- Ca₂Ni₄InAs₃ in No. 115: r²SCAN reflectance at 450 nm 31 %, reflectance at 550 nm 47 %, reflectance at 633 nm 55 %, reflectance at 650 nm 55 %
- La2Pt3 in Immm: r²SCAN reflectance at 450 nm 44 %, reflectance at 550 nm 44 %, reflectance at 633 nm 47 %, reflectance at 650 nm 47 %
- CaAuAl6 in P4/mmm: r²SCAN reflectance at 450 nm 61 %, reflectance at 550 nm 59 %, reflectance at 633 nm 52 %, reflectance at 650 nm 52 %
- SrIrGe in No. 194: r²SCAN reflectance at 450 nm 53 %, reflectance at 550 nm 54 %, reflectance at 633 nm 51 %, reflectance at 650 nm 50 %
- ScZnSi in No. 62: r²SCAN reflectance at 450 nm 46 %, reflectance at 550 nm 48 %, reflectance at 633 nm 51 %, reflectance at 650 nm 52 %
- wurtzite HgTe in P63mc: r²SCAN+rVV10 reflectance at 450 nm 41 %, reflectance at 550 nm 35 %, reflectance at 633 nm 35 %, reflectance at 650 nm 35 %
- HfZn2 in P63/mmc: r²SCAN reflectance at 450 nm 42 %, reflectance at 550 nm 45 %, reflectance at 633 nm 49 %, reflectance at 650 nm 50 %
- MgTi₂W in No. 123: r²SCAN reflectance at 450 nm 48 %, reflectance at 550 nm 54 %, reflectance at 633 nm 56 %, reflectance at 650 nm 56 %
- HfCuAl₂ in No. 63: r²SCAN reflectance at 450 nm 48 %, reflectance at 550 nm 46 %, reflectance at 633 nm 52 %, reflectance at 650 nm 53 %
- Au₂InGa₂ in No. 194: r²SCAN reflectance at 450 nm 76 %, reflectance at 550 nm 73 %, reflectance at 633 nm 68 %, reflectance at 650 nm 67 %
- Ni₄PdAlAs in No. 123: r²SCAN reflectance at 450 nm 58 %, reflectance at 550 nm 62 %, reflectance at 633 nm 67 %, reflectance at 650 nm 67 %
- LaCo₂As₂ in No. 129: r²SCAN reflectance at 450 nm 39 %, reflectance at 550 nm 42 %, reflectance at 633 nm 45 %, reflectance at 650 nm 45 %
- Sc₂InAl in No. 139: r²SCAN reflectance at 450 nm 48 %, reflectance at 550 nm 47 %, reflectance at 633 nm 50 %, reflectance at 650 nm 50 %
- Sc₂ZrAlO in No. 123: r²SCAN reflectance at 450 nm 53 %, reflectance at 550 nm 56 %, reflectance at 633 nm 58 %, reflectance at 650 nm 56 %
- Zr4Pd7Ga6 in Im-3m: r²SCAN reflectance at 450 nm 46 %, reflectance at 550 nm 45 %, reflectance at 633 nm 47 %, reflectance at 650 nm 46 %
- HfZrTi₂N₄ in No. 10: r²SCAN reflectance at 450 nm 44 %, reflectance at 550 nm 77 %, reflectance at 633 nm 86 %, reflectance at 650 nm 87 %
- Pt14CuGe in Cmmm: r²SCAN reflectance at 450 nm 65 %, reflectance at 550 nm 72 %, reflectance at 633 nm 75 %, reflectance at 650 nm 76 %
- LaIrPdSi₂ in No. 119: r²SCAN reflectance at 450 nm 37 %, reflectance at 550 nm 51 %, reflectance at 633 nm 51 %, reflectance at 650 nm 50 %
- ScMn3Si2 in P6/mmm: r²SCAN reflectance at 450 nm 49 %, reflectance at 550 nm 53 %, reflectance at 633 nm 52 %, reflectance at 650 nm 51 %
- SrPd4CuSb2 in R-3m: r²SCAN reflectance at 450 nm 46 %, reflectance at 550 nm 57 %, reflectance at 633 nm 53 %, reflectance at 650 nm 54 %
- CrB-type HfAl in No. 63: r²SCAN reflectance at 450 nm 46 %, reflectance at 550 nm 48 %, reflectance at 633 nm 49 %, reflectance at 650 nm 50 %
- Cu2TiSb in P4/mmm: r²SCAN reflectance at 450 nm 46 %, reflectance at 550 nm 43 %, reflectance at 633 nm 48 %, reflectance at 650 nm 48 %
- Ba2Pt4In3 in Cmce: r²SCAN reflectance at 450 nm 47 %, reflectance at 550 nm 50 %, reflectance at 633 nm 52 %, reflectance at 650 nm 53 %
- TaPdAl in No. 107: r²SCAN reflectance at 450 nm 50 %, reflectance at 550 nm 54 %, reflectance at 633 nm 52 %, reflectance at 650 nm 53 %
- Nb₃InB₂ in No. 194: r²SCAN reflectance at 450 nm 49 %, reflectance at 550 nm 47 %, reflectance at 633 nm 48 %, reflectance at 650 nm 49 %
- ErMoC₂ in No. 62: r²SCAN reflectance at 450 nm 47 %, reflectance at 550 nm 48 %, reflectance at 633 nm 50 %, reflectance at 650 nm 51 %
- BaZn3Sb3 in R-3: r²SCAN+rVV10 reflectance at 450 nm 37 %, reflectance at 550 nm 36 %, reflectance at 633 nm 32 %, reflectance at 650 nm 32 %
- Ca2AuSn3 in Fmmm: r²SCAN reflectance at 450 nm 46 %, reflectance at 550 nm 52 %, reflectance at 633 nm 51 %, reflectance at 650 nm 50 %
- LaMgZn2Al in I-4m2: r²SCAN reflectance at 450 nm 58 %, reflectance at 550 nm 57 %, reflectance at 633 nm 59 %, reflectance at 650 nm 58 %
- Cu₂AgZn in No. 63: r²SCAN reflectance at 450 nm 63 %, reflectance at 550 nm 81 %, reflectance at 633 nm 89 %, reflectance at 650 nm 89 %
- Sc3NiRu2Ga3 in P-62m: r²SCAN reflectance at 450 nm 54 %, reflectance at 550 nm 53 %, reflectance at 633 nm 51 %, reflectance at 650 nm 52 %
- Sr₂RhPd₃Ge₄ in No. 115: r²SCAN reflectance at 450 nm 48 %, reflectance at 550 nm 60 %, reflectance at 633 nm 65 %, reflectance at 650 nm 66 %